First-principles data

| compound | symmetry | theory | OH adsorption energy (RPA) [eV] | adsorption energy ΔE_ads of O at the random-phase approximation (RPA) level [eV] | RPA adsorption energy of O relative to that of OH [eV] |
|---|---|---|---|---|---|
| (011) Ag1 Cu2 Pd2 Y1 surface | No. 44 | RPA, on RPBE's structures | -0.74 | 0.20 | 0.94 |